Calculated properties

Calculations on Bi2ILiSr [#129] with r2SCAN meta-GGA yield a width of the spectral range with hyperbolic behavior of 1.41 eV, a CIELAB chroma of 14, a CIELAB L* of 83, a CIE a* of -1, a b* (yellowness/blueness) of 14 and a lowest of the three principal plasma energies of 0.36 eV.

Calculations on BaCo2P2 [#139] with r2SCAN+rVV10 yield a width of the spectral range with hyperbolic behavior of 0.00 eV, a CIELAB chroma of 4, a CIELAB L* of 68, a CIE a* of 2, a b* (yellowness/blueness) of 4 and a lowest of the three principal plasma energies of 2.66 eV.

Calculations on CsPb3Sn2 [#164] with r2SCAN+rVV10 yield a width of the spectral range with hyperbolic behavior of 0.53 eV, a CIELAB chroma of 1, a CIELAB L* of 84, a CIE a* of -1, a b* (yellowness/blueness) of -1 and a lowest of the three principal plasma energies of 0.86 eV.

Calculations on YCu5Al7 [Imm2] with r2SCAN meta-GGA yield a width of the spectral range with hyperbolic behavior of 0.00 eV, a CIELAB chroma of 0.00, a CIELAB L* of 83, a CIE a* of 0.00, a b* (yellowness/blueness) of 0.00 and a lowest of the three principal plasma energies of 4.09 eV.

With r2SCAN meta-GGA, we obtain for Ga5Pd [#140] a width of the spectral range with hyperbolic behavior of 0.00 eV, a CIELAB chroma of 1, a CIELAB L* of 88, a CIE a* of -1, a b* (yellowness/blueness) of 0.00 and a lowest of the three principal plasma energies of 3.86 eV.

Calculations on Sr2Mg11Cd6 [R-3m] with r2SCAN meta-GGA yield a width of the spectral range with hyperbolic behavior of 0.00 eV, a CIELAB chroma of 0.00, a CIELAB L* of 90, a CIE a* of 0.00, a b* (yellowness/blueness) of 0.00 and a lowest of the three principal plasma energies of 4.08 eV.

Calculations on 1T-hafnium ditelluride with r2SCAN+rVV10 yield a width of the spectral range with hyperbolic behavior of 0.00 eV, a CIELAB chroma of 27, a CIELAB L* of 73, a CIE a* of 0.00, a b* (yellowness/blueness) of 27 and a total solar absorptance of a smooth, flat surface of 57 %.

With r2SCAN meta-GGA, we obtain for AlCu2Y [#225] a width of the spectral range with hyperbolic behavior of 0.00 eV, a CIELAB chroma of 2, a CIELAB L* of 74, a CIE a* of 0.00, a b* (yellowness/blueness) of 2 and a lowest of the three principal plasma energies of 4.98 eV.

With r2SCAN meta-GGA, we obtain for CoSbTe [#31] a width of the spectral range with hyperbolic behavior of 0.07 eV, a CIELAB chroma of 1, a CIELAB L* of 77, a CIE a* of 0.00, a b* (yellowness/blueness) of -1 and a lowest of the three principal plasma energies of 1.44 eV.

Calculations on C3Cl2Hf4 [#164] with r2SCAN+rVV10 yield a width of the spectral range with hyperbolic behavior of 0.33 eV, a CIELAB chroma of 14, a CIELAB L* of 59, a CIE a* of 0.00, a b* (yellowness/blueness) of 14 and a lowest of the three principal plasma energies of 0.58 eV.

Calculations on Pd2Si2Y [#139] with r2SCAN meta-GGA yield a width of the spectral range with hyperbolic behavior of 0.00 eV, a CIELAB chroma of 12, a CIELAB L* of 77, a CIE a* of 3, a b* (yellowness/blueness) of 12 and a lowest of the three principal plasma energies of 4.74 eV.

Calculations on HfRe2 [Fd-3m] with r2SCAN meta-GGA yield a width of the spectral range with hyperbolic behavior of 0.00 eV, a CIELAB chroma of 1, a CIELAB L* of 83, a CIE a* of -1, a b* (yellowness/blueness) of 0.00 and a lowest of the three principal plasma energies of 5.83 eV.

With r2SCAN+rVV10, we obtain for NbS2Tl [#187] a width of the spectral range with hyperbolic behavior of 0.00 eV, a CIELAB chroma of 5, a CIELAB L* of 68, a CIE a* of -3, a b* (yellowness/blueness) of -4 and a lowest of the three principal plasma energies of 1.94 eV.

Calculations on SrCu2Al [R-3m] with r2SCAN meta-GGA yield a width of the spectral range with hyperbolic behavior of 0.16 eV, a CIELAB chroma of 9, a CIELAB L* of 83, a CIE a* of -5, a b* (yellowness/blueness) of 8 and a lowest of the three principal plasma energies of 2.80 eV.

With r2SCAN meta-GGA, we obtain for MoP2Zr [#44] a width of the spectral range with hyperbolic behavior of 0.00 eV, a CIELAB chroma of 4, a CIELAB L* of 77, a CIE a* of -2, a b* (yellowness/blueness) of 4 and a lowest of the three principal plasma energies of 1.29 eV.

With r2SCAN+rVV10, we obtain for Al2TeZn [#123] a width of the spectral range with hyperbolic behavior of 0.00 eV, a CIELAB chroma of 10, a CIELAB L* of 88, a CIE a* of 2, a b* (yellowness/blueness) of 10 and a lowest of the three principal plasma energies of 7.23 eV.

Calculations on BaPtSi [#194] with r2SCAN meta-GGA yield a width of the spectral range with hyperbolic behavior of 0.00 eV, a CIELAB chroma of 6, a CIELAB L* of 81, a CIE a* of -4, a b* (yellowness/blueness) of 4 and a lowest of the three principal plasma energies of 2.41 eV.

Calculations on BiIrMg [#216] with r2SCAN meta-GGA yield a width of the spectral range with hyperbolic behavior of 0.00 eV, a CIELAB chroma of 6, a CIELAB L* of 77, a CIE a* of -1, a b* (yellowness/blueness) of 6 and a lowest of the three principal plasma energies of 5.62 eV.

Calculations on Ga4Na [#139] with r2SCAN meta-GGA yield a width of the spectral range with hyperbolic behavior of 0.06 eV, a CIELAB chroma of 2, a CIELAB L* of 82, a CIE a* of 1, a b* (yellowness/blueness) of -2 and a lowest of the three principal plasma energies of 2.91 eV.

With r2SCAN meta-GGA, we obtain for ScIr3C [Pm-3m] a width of the spectral range with hyperbolic behavior of 0.00 eV, a CIELAB chroma of 6, a CIELAB L* of 76, a CIE a* of -3, a b* (yellowness/blueness) of -5 and a lowest of the three principal plasma energies of 2.14 eV.

With r2SCAN meta-GGA, we obtain for Au2BaGa2 [#139] a width of the spectral range with hyperbolic behavior of 0.00 eV, a CIELAB chroma of 0.00, a CIELAB L* of 84, a CIE a* of 0.00, a b* (yellowness/blueness) of 0.00 and a lowest of the three principal plasma energies of 3.91 eV.

Calculations on MgTi3N4 [Cmmm] with r2SCAN meta-GGA yield a width of the spectral range with hyperbolic behavior of 0.00 eV, a CIELAB chroma of 11, a CIELAB L* of 51, a CIE a* of 1, a b* (yellowness/blueness) of -10 and a lowest of the three principal plasma energies of 4.98 eV.

With r2SCAN+rVV10, we obtain for CsNbPo3 [#194] a width of the spectral range with hyperbolic behavior of 0.00 eV, a CIELAB chroma of 12, a CIELAB L* of 57, a CIE a* of 4, a b* (yellowness/blueness) of -11 and a lowest of the three principal plasma energies of 1.38 eV.

With r2SCAN+rVV10, we obtain for YNi4B [P6/mmm] a width of the spectral range with hyperbolic behavior of 0.00 eV, a CIELAB chroma of 4, a CIELAB L* of 83, a CIE a* of 0.00, a b* (yellowness/blueness) of 4 and a lowest of the three principal plasma energies of 2.87 eV.